Computed values

a (001)-oriented CoGa<sub>5</sub> surface (I4/mcm) (terminated by half a layer of Ga, with 2 Ga beneath) was studied in r²SCAN, where its outer atoms move out from slab middle (Ga) equals -0.21 Å. The (010) surface of C8H8CoN4O2S2 (P21/c) (ending in H over H and C) was studied in r²SCAN+rVV10, where its outer atoms move out from slab middle (H) equals 0.01 Å. Within r²SCAN, a (20-1)-oriented FeTi<sub>4</sub>S<sub>8</sub> surface (C2/m) (terminated by half a layer of Fe, with 4 S beneath) is found to have an outer atoms move out from slab middle (Fe) of -0.59 Å. a (001)-oriented C<sub>22</sub>H<sub>20</sub>CuN<sub>4</sub>O<sub>6</sub> surface (P-1) (terminated by H (out of CH), with O, H, CN (out of C<sub>2</sub>N), C, H, C, C (out of C<sub>2</sub>N), H, C (out of CH) and H beneath) was studied in r²SCAN+rVV10, where its outer atoms move out from slab middle (H) equals -0.74 Å. a (001)-oriented Cu<sub>5</sub>Sn<sub>2</sub>Te<sub>7</sub> surface (C2) (terminated by half a layer of Cu, with Te beneath) was studied in r²SCAN+rVV10, where its outer atoms move out from slab middle (Cu) equals -1.87 Å. a (010)-oriented Sr<sub>2</sub>VN<sub>3</sub> surface (C2/c) (terminated by 2 Sr, with 2 N beneath) was studied in r²SCAN, where its outer atoms move out from slab middle (Sr) equals -0.17 Å. Within r²SCAN, a (001)-oriented Sc<sub>8</sub>CoCu<sub>2</sub> surface (C2/m) (Sc-terminated, with Sc and Cu beneath) is found to have an outer atoms move out from slab middle (Sc) of -0.19 Å. Within r²SCAN, a (10-11)-oriented rhombohedral double perovskite Ba<sub>2</sub>BiSbO<sub>6</sub> surface (terminated by half a layer of Bi, with O beneath) is found to have an outer atoms move out from slab middle (Bi) of -0.20 Å. The (100) surface of HfSiO4 (I41/amd) (ending in O over HfSiO2) was studied in r²SCAN, where its outer atoms move out from slab middle (O) equals -0.05 Å. a (010)-oriented BaPdSb<sub>2</sub> surface (Cmcm) (Sb-terminated, with Ba beneath) was studied in r²SCAN+rVV10, where its outer atoms move out from slab middle (Sb) equals -0.12 Å. Within r²SCAN+U, a (110)-oriented trirutile Cr<sub>2</sub>WO<sub>6</sub> surface (terminated by O (out of 3 O), with 2 O (out of 3 O) and Cr<sub>4</sub>W<sub>2</sub>O<sub>6</sub> beneath) is found to have an outer atoms move out from slab middle (O) of 0.03 Å. Within r²SCAN, the (010) surface of AgHfF5 (Immm) (ending in F over AgHfF3) is found to have an outer atoms move out from slab middle (F) of -0.06 Å. Within r²SCAN, the (001) surface of Ti8C2N3 (C2/m) (ending in half a plane of N over 4 Ti) is found to have an outer atoms move out from slab middle (N) of -0.17 Å. Within r²SCAN, the (11-22) surface of La5Sn3C (P63/mcm) (ending in Sn over 2 La) is found to have an outer atoms move out from slab middle (Sn) of -0.55 Å. Within r²SCAN+rVV10, the (211) surface of BaSe (Pm-3m) (ending in half a plane of BaSe over BaSe) is found to have an outer atoms move out from slab middle (Ba) of 0.54 Å and an outer atoms move out from slab middle (Se) of 0.58 Å. Within r²SCAN, a (100)-oriented FeCo<sub>2</sub>B surface (Pnma) (Fe-terminated, with B beneath) is found to have an outer atoms move out from slab middle (Fe) of -0.18 Å.